Computed values

When half-Heusler MnPtSn is calculated with MACE-MPA-0 (machine-learned potential), the volume of the conventional unit cell is 245.7 Å³ and the number of formula units Z is 4.
We ran r2SCAN+rVV10 on In4P2AsSb (#121) and found that its conventional cell volume is 452.0 Å³ and its number of atoms in the cell is 16.
We ran r2SCAN+D3(BJ) on trigonal Se (#154) and found that its cell volume V (3 atoms) is 81.01 Å³.
We ran SevenNet-0 (machine-learned potential) on Na5CuSb2 (R-3m) and found that its cell volume V (hexagonal axes, 24 atoms) is 634.0 Å³.
We ran GGA-PBEsol on Ru3Al2B2 (#65) and found that its unit cell volume (Z = 2) is 154.7 Å³.
We ran r²SCAN on YMg4Pd (#51) and found that its volume of the unit cell (12 atoms) is 268.8 Å³.
When MgGa2GeN4 (#121) is calculated with HSE, the volume of the conventional unit cell (16 atoms) is 184.2 Å³.
When PtHgIn (P3m1) is calculated with r²SCAN, the cell volume is 200.0 Å³, the number of formula units Z is 3 and the volume per atom is 22.22 Å³.
We ran TPSS on PbSn (#166) and found that its conventional cell volume (hexagonal axes, Z = 12) is 950.8 Å³.
We ran GGA-PBEsol on TaSi2C2Sn (#156) and found that its unit cell volume is 84.91 Å³ and its number of atoms in the cell is 6.
When Ga2Y3N5 (R3m) is calculated with MACE-MPA-0 (machine-learned potential), the unit cell volume (hexagonal axes, 30 atoms) is 480.6 Å³.
We ran r²SCAN on NiRh2 (#63) and found that its unit cell volume (12 atoms) is 154.9 Å³.
When CaNi8Si3 (C2/c) is calculated with GGA-PBE, the unit cell volume (48 atoms) is 590.9 Å³.
When Ta4Nb3 (#166) is calculated with HSE, the unit cell volume (hexagonal axes, Z = 3) is 377.8 Å³.
We ran r²SCAN on VNiBe (#62) and found that its volume of the unit cell is 124.7 Å³ and its number of formula units Z is 4.
When AlGaTa2O8 (#8) is calculated with GGA-PBEsol, the unit cell volume is 291.8 Å³ and the number of atoms in the cell is 24.
We ran PET-OMAD-S (machine-learned potential) on CaReH9 (#194) and found that its unit cell volume (22 atoms) is 173.3 Å³.
We ran WC on cubic perovskite BaPbO3 and found that its unit cell volume (Z = 1) is 77.98 Å³ and its volume per atom is 15.60 Å³.
We ran GGA-PBE on Cd3Zn2O5 (R-3m) and found that its unit cell volume (hexagonal axes) is 364.0 Å³, its number of formula units Z is 3 and its volume per atom is 12.13 Å³.
When La3MgSb5 (#193) is calculated with r2SCAN+rVV10, the unit cell volume (Z = 2) is 508.5 Å³.
We ran r²SCAN on ScGa2N3 (#44) and found that its unit cell volume is 148.3 Å³, its number of formula units Z is 2 and its volume per atom is 12.35 Å³.
When Ca3Nb2O8 (#12) is calculated with GGA-PBEsol, the cell volume V is 373.4 Å³ and the number of atoms in the cell is 26.
When NaPdAu3C6N6 (P312) is calculated with GGA-PBEsol, the cell volume V (17 atoms) is 275.6 Å³ and the volume per atom is 16.21 Å³.
We ran r²SCAN on NaCaVO4 (#63) and found that its cell volume (Z = 4) is 387.5 Å³.
When InSbS2 (R3m) is calculated with rVV10, the volume of the conventional unit cell (hexagonal axes) is 319.0 Å³ and the number of atoms in the cell is 12.
We ran r²SCAN on K3AuS2 (#155) and found that its cell volume V (hexagonal axes) is 717.7 Å³ and its number of atoms in the cell is 18.
We ran r²SCAN on Rh8Pt3 (#12) and found that its unit cell volume (22 atoms) is 311.1 Å³.
When FeZrF6 (#71) is calculated with r2SCAN+U, the unit cell volume (Z = 2) is 271.2 Å³.
When Ca2SbPO6 (#225) is calculated with r²SCAN, the unit cell volume is 472.9 Å³ and the number of atoms in the cell is 40.
When TaMoN2 (#51) is calculated with MACE-MPA-0 (machine-learned potential), the conventional cell volume (Z = 2) is 84.38 Å³.
When alpha-NaN3 is calculated with GGA-PBEsol, the unit-cell volume is 116.7 Å³ and the number of formula units Z is 2.
When CrC2 (#191) is calculated with MACE-MPA-0 (machine-learned potential) (remark: not the ground state), the volume of the unit cell is 22.03 Å³ and the number of formula units Z is 1.